First-principles data

TmWC2 (Pnma) | DFT (r2SCAN) (remark: 4f levels left out) | distance to the convex hull: 0.0 meV per atom | electronic DOS g(E_F): 0.28 per eV per atom | bare Sommerfeld coefficient: 2.64 mJ/(mol K²) | theoretical density: 12.43 g/cc | ΔE_f with SOC: -0.433 eV/atom
Al53BiN54 (R3, No. 146) | r²SCAN, harmonic, at constant volume | C_v (r2SCAN, harmonic, T = 298 K): 1631 J/(mol K)
cubic titanium trialuminide (TiAl3) | PBEsol+DMFT | coefficient of the T-linear term in the electronic heat capacity: 5.932 mJ/(mol K²)
ordered Ba0.25Sr0.75S (P4/mmm, No. 123) | DFT (r2SCAN) | lowest zone-center optical phonon frequency (negative if imaginary): 55.33 cm⁻¹ | coefficient of linear expansion at 300 K averaged over the three principal axes: 12.99 10⁻⁶/K | in-plane (⊥ c) coefficient of linear thermal expansion at 300 K: 13.38 10⁻⁶/K | linear thermal expansion coefficient parallel to the c axis at 300 K: 12.21 10⁻⁶/K | Grüneisen parameter at 300 K: 1.434 | C_p at 300 K: 48.30 J/(mol K)
Fe5LuP3 (Pnma, No. 62) | DFT (r2SCAN) | distance to the convex hull: 11 meV per atom | cohesive energy: 4.81 eV/atom | electronic DOS g(E_F): 0.46 per eV per atom | bare Sommerfeld coefficient: 9.72 mJ/(mol K²) | theoretical density: 7.78 g/cc
Li2NiO3 (C2/m, No. 12) | r²SCAN+U | vibrational entropy at 50 K: 1.2 J/(mol K) | vibrational entropy at 100 K: 9.0 J/(mol K) | vibrational entropy at 200 K: 40.8 J/(mol K) | vibrational entropy at 298 K: 76.8 J/(mol K) | vibrational entropy at 600 K: 162.6 J/(mol K) | vibrational entropy at 1000 K: 234.6 J/(mol K)
MgO (magnesia) (P63/m, No. 176) | PET-OMAD-S (machine-learned potential) | lowest zone-center optical phonon frequency (negative if imaginary): 129.2 cm⁻¹ | coefficient of linear expansion at 300 K averaged over the three principal axes: 3.516 10⁻⁶/K | Grüneisen parameter at 300 K: 0.450 | C_p at 300 K: 36.84 J/(mol K) | S(298.15 K): 32.20 J/(mol K) [lab value: MgO (Fm-3m): linear thermal expansion coefficient = 13.5 10⁻⁶/K (approximate), heat capacity = 37.4 J/(mol K) (273 to 373 K, mean over range); MgO (periclase): standard entropy = 6.44 cal/(mol K) (single crystal, 298.15 K, macrocrystal); MgO (rock salt, Fm-3m): Grüneisen parameter = 1.515 (293 K)]
Sr2Pd4Ga3Al (P-4m2) | DFT (r2SCAN) | distance to the convex hull: 30 meV per atom | cohesive energy: 3.97 eV/atom | electronic DOS g(E_F): 0.50 per eV per atom | bare Sommerfeld coefficient: 11.9 mJ/(mol K²) | theoretical density: 6.97 g/cc
C4NbSi3 (Amm2, No. 38), at a pressure of 6 GPa | PBEsol+DMFT | coefficient of the T-linear term in the electronic heat capacity: 5.224 mJ/(mol K²)
Ce2ThSi6 (P6/mmm) | DFT (r2SCAN) | distance to the convex hull: 4 meV per atom | cohesive energy: 5.31 eV/atom | electronic DOS g(E_F): 0.66 per eV per atom | bare Sommerfeld coefficient: 14.04 mJ/(mol K²) | theoretical density: 6.22 g/cc | ΔE_f with SOC: -0.656 eV/atom
Co2SnZn (Fm-3m, No. 225), (110) in-plane biaxial strain of +2.4% | PBEsol+DMFT | coefficient of the T-linear term in the electronic heat capacity: 14.252 mJ/(mol K²)
Co3NiRu2(11-20) surface (P3m1, No. 156), 3.9 Å slab | PBEsol+DMFT | coefficient of the T-linear term in the electronic heat capacity: 184.08 mJ/(mol K²)